DFT results

CaAu$_{3}$Zn$_{2}$ (Cmcm) was studied in r²SCAN, where its unscreened Drude plasma energy equals 4.71 eV, its lowest unscreened intraband plasma energy over electric-field directions equals 3.79 eV, its energy of the lowest plasmon mode equals 8.01 eV, its plasmonic FOM (−Re ε/Im ε) at 633 nm equals 0.79, its solar absorptivity of the opaque material equals 31 % and its T$_{lum}$ (film thickness 10 nm) equals 27 %.
Within r²SCAN, BaTa$_{2}$O$_{6}$ (Pbam) is found to have an electron polaron coupling constant α of 4.11, an E$_{b}$ (electron polaron) of 306 meV, a Fröhlich polaron coupling constant for holes of 4.27, an E$_{bind}$ of the hole polaron of 319 meV and an average LO phonon energy of 72 meV.
Within r²SCAN, ordered CuGaTe$_{0.5}$S$_{1.5}$ (C2) is found to have a highest electromechanical coupling k² in the thickness-shear mode of 0.0 %, a maximum effective transverse piezoelectric coefficient e$_{31}$,f of 0.05 C m⁻² and a (e$_{31}$,f²/ε)_max of 0 GPa.
Co$_{3}$Fe$_{2}$Pt (P3m1) was studied in HISS, where its magnetic moment equals 2.1 μB per atom.
Ba$_{3}$Zr$_{2}$TiO$_{9}$ (P$\bar{3}$m1) (300 K) was studied in r²SCAN, where its κ$_{ph}$ equals 5.4 W/m-K, its k$_{L}$ (no isotope scattering) equals 5.4 W/m-K, its lattice thermal conductivity including grain-boundary scattering (100 nm grains) equals 4.4 W/m-K, its thermal diffusivity due to phonons equals 2.2 mm²/s, its constant-volume heat capacity equals 2.44 MJ/(m³ K) and its heat-capacity-weighted mean anharmonic linewidth relative to frequency (%) equals 3.0.
Within mBEEF, a SrMgSn(010) slab (Pnma) (film 9.7 angstroms in thickness) is found to have a surface electron affinity of 3.0 eV.
NbCoRuIn (F-43m) was studied in r²SCAN, where its minimum cobalt–indium bond distance d$_{min}$ equals 2.72 Å, its minimum niobium–cobalt bond distance d$_{min}$ equals 2.72 Å and its minimum niobium–ruthenium bond distance d$_{min}$ equals 2.72 Å.
Within r2SCAN with HSE06 band edges, SiGe(001) covered by YGa$_{6}$ (remark: this method failed its lab check) is found to have an electron injection barrier of 0.35 eV and a hole injection barrier of 0.68 eV.
Within HSE, indium replacing titanium in O$_{60}$Sr$_{20}$Ti$_{20}$ glass (arithmetic mean over sites) (remark: this method missed its lab check; a learned potential made the glass) is found to have a vertical charge transition level above the VBM, charge 0 to -1 of 2.60 eV, an unrelaxed charge transition level, energy below E$_{CBM}$, 0 → -1 in the 0 geometry of 2.25 eV, a vertical charge transition level above the VBM, charge -3 to -2 of 2.09 eV and an unrelaxed charge transition level, energy below E$_{CBM}$, -3 → -2 in the -3 geometry of 2.75 eV.
Within r2SCAN + spin-orbit coupling, VFePt (Cmcm) is found to have a V orbital moment for magnetization along the b axis of -0.005 Bohr magnetons, a Pt orbital moment for magnetization along the b axis of 0.031 Bohr magnetons and a V orbital moment for magnetization along the a axis of 0.001 Bohr magnetons.
an YNb$_{2}$Al$_{4}$(110) slab (I4/mmm) was studied in r²SCAN, where its surface formation energy equals 1.8 J/m2.
HgTe (P4$_{2}$/mnm) ((001) biaxial strain, ε = +1%) was studied in r2SCAN+rVV10, where its energy relative to the unstrained structure equals 1.065 meV/atom and its ⟨σ$_{∥}$⟩ (tension positive) equals 0.473 GPa.
Within HSE, SrCoNpO$_{5}$ (C2/c) is found to have a max. abs. magnetic moment per Co atom (within atomic spheres) of 2.47 Bohr magnetons and a max. abs. magnetic moment per Np atom (within atomic spheres) of 1.08 Bohr magnetons.
Within HSE, a BaTiV$_{2}$O$_{8}$(10$\bar{1}$2) slab (P$\bar{3}$m1) (O termination above O, from the bulk band edges) is found to have a surface ionization potential (IP) of 8.4 eV.
Within r2SCAN+U, Cs2PuBr4F2 (P-1) is found to have a formation energy per atom of -2.4 eV per atom.
Cs4Pr6C2I13 (I41/amd) was studied in r2SCAN+rVV10, where its mean Bader charge on cesium atoms equals 0.85 e, its mean Bader charge on praseodymium atoms equals 1.57 e, its mean Bader charge on carbon atoms equals -1.47 e and its mean Bader charge on iodine atoms equals -0.76 e.